Computed values

Task: estimate the r²SCAN result for SrPdO3 in C2221.
Answer: density 6.19 g/cm³

Q: What does r²SCAN give for ZnTaO3 in P-1?
A: The density is 7.14 g/cm³, the energy above competing phases is 122 meV/atom and the cohesive energy is 5.98 eV/atom.

Task: estimate the r²SCAN result for Na8Cu5O10 in Cm.
Answer: density 3.67 g/cm³

Task: estimate the r²SCAN+rVV10 result for glassy Si0.79Mg0.15Al0.06O1.82 (remark: a learned potential made the glass).
Answer: density 2.408 g/cm³, Young's modulus 74.106 GPa, mean coordination of the cations 4.094, mean bond length 1.699 Å and formation energy -2.966 eV/atom

Task: estimate the r²SCAN result for GeTaN3 in Pmn21.
Answer: density 8.01 g/cm³, energy above competing phases 61 meV/atom and cohesive energy 5.94 eV/atom

Q: What does r²SCAN+rVV10 give for amorphous Sn42In37Zn21 oxide (remark: a learned potential made the glass)?
A: The density is 6.57 g/cm³.

Task: estimate the r²SCAN result for SrCr3Ga5 in P-3m1.
Answer: density 5.93 g/cm³, energy above competing phases 83 meV/atom, cohesive energy 3.15 eV/atom and states at Fermi level 0.33 per eV per atom

Task: estimate the r²SCAN+rVV10 result for glassy Zn0.55Sn0.21Ga0.13Al0.11O1.33 (remark: a learned potential made the glass).
Answer: density 5.593 g/cm³, Young's modulus 104.972 GPa, mean coordination of the cations 4.661, mean bond length 1.979 Å and formation energy -1.861 eV/atom

Q: What does r²SCAN give for CdHfZn4 in P6/mmm?
A: The density is 9.169 g/cm³, the mean distance to the nearest neighbour is 2.646 Å, the lattice constant a is 4.329 Å, the lattice constant c is 6.164 Å and the mean distance from the Cd site to its 14 nearest neighbours is 3.017 Å.

Task: estimate the r²SCAN result for Hf3Al3N in Fd-3m.
Answer: density 9.41 g/cm³, energy above competing phases 37 meV/atom, cohesive energy 5.82 eV/atom and states at Fermi level 0.41 per eV per atom

Task: estimate the a learned potential result for glassy Ga5Ge32Te63.
Answer: density 5.314 g/cm³, number density 29.88 atoms/nm³ and mean coordination 2.888

Task: estimate the r²SCAN result for RuAl2Sn4 in I4/mmm.
Answer: density 6.70 g/cm³, cohesive energy 3.96 eV/atom and states at Fermi level 0.378 per eV per atom

Task: estimate the r²SCAN result for Zr2O in P312.
Answer: density 6.85 g/cm³, energy above competing phases 28 meV/atom, cohesive energy 6.68 eV/atom and states at Fermi level 0.39 per eV per atom

Task: estimate the r²SCAN+rVV10 result for Ag2CdSiTe2Se2 in C2.
Answer: density 5.73 g/cm³, energy above competing phases 60 meV/atom and cohesive energy 3.15 eV/atom

Task: estimate the r²SCAN result for Sc4FeAg3 in P4/mmm.
Answer: density 6.09 g/cm³

Task: estimate the r²SCAN result for full-Heusler Fe2NbAl in Fm-3m.
Answer: density 7.58 g/cm³, energy above competing phases 18 meV/atom and cohesive energy 5.06 eV/atom

Task: estimate the r²SCAN+rVV10 result for glassy Al0.73Hf0.27OxNy (N/(N+O) = 0.47) (remark: a learned potential made the glass).
Answer: density 5.44 g/cm³

Q: What does r²SCAN+rVV10 give for TiSn2O6 in P42/mnm?
A: The density is 6.14 g/cm³, the energy above competing phases is 31 meV/atom and the cohesive energy is 5.61 eV/atom.

Q: What does r²SCAN+U give for Rb2LiCoF6 in Immm?
A: The density is 4.28 g/cm³.

Task: estimate the r²SCAN result for antimony sulfoiodide in Pnma.
Answer: density 4.88 g/cm³, energy above competing phases -28 meV/atom and cohesive energy 2.62 eV/atom
In experiments on SbSI (Pnma), the density is 5.33 g/cm³ (308 K, X-ray).

Q: What does r²SCAN+rVV10 give for HgGa2Te2 in P-3m1?
A: The density is 6.27 g/cm³, the energy above competing phases is 99 meV/atom and the cohesive energy is 2.60 eV/atom.

Q: What does r²SCAN0 give for Ca15NiO16 in Immm?
A: The density is 3.57 g/cm³ and the energy above competing phases is 26 meV/atom.

Q: What does r²SCAN give for barium orthoborate in R-3c?
A: The density is 4.98 g/cm³, the energy above competing phases is 7 meV/atom and the cohesive energy is 6.25 eV/atom.

Q: What does r²SCAN give for WOs in P-6m2?
A: The density is 20.78 g/cm³, the cohesive energy is 7.91 eV/atom and the states at Fermi level is 0.702 per eV per atom.

Task: estimate the r²SCAN result for PbHf2O5 in P-1.
Answer: density 9.78 g/cm³, energy above competing phases 101 meV/atom and cohesive energy 6.78 eV/atom

Q: What does GGA-PBEsol give for K3RbIn2Sb2 in Pm?
A: The density is 3.843 g/cm³, the mean distance to the nearest neighbour is 3.243 Å, the lattice constant a is 6.844 Å, the lattice constant b is 5.849 Å, the lattice constant c is 8.006 Å and the β of the conventional cell is 114.3 °.

Q: What does r²SCAN+U give for La15Cu16SnO48 in P1?
A: The density is 7.15 g/cm³ and the energy above competing phases is 47 meV/atom.

Task: estimate the r²SCAN result for Ba4Sr4Y4Al3SiO17N2F in P1.
Answer: density 5.51 g/cm³, energy above competing phases 51 meV/atom and cohesive energy 6.12 eV/atom

Q: What does GGA-PBEsol give for κ-gallium oxide?
A: The density is 6.09 g/cm³ and the energy above competing phases is 12 meV/atom.
Experimentally, Ga2O3 (α, R-3c) has a density of 6.4 g/cm³.

Q: What does r²SCAN give for RhBO3 in R-3c?
A: The density is 5.96 g/cm³, the energy above competing phases is -39 meV/atom and the cohesive energy is 5.79 eV/atom.

Task: estimate the r²SCAN result for CsRbAlInO4 in P2/m.
Answer: density 5.968 g/cm³, mean distance to the nearest neighbour 2.253 Å, lattice constant a 5.553 Å, lattice constant b 3.258 Å, lattice constant c 6.812 Å and β of the conventional cell 106.7 °

Task: estimate the r²SCAN result for Ca2Ni4Ga3Si in P-4m2.
Answer: density 5.72 g/cm³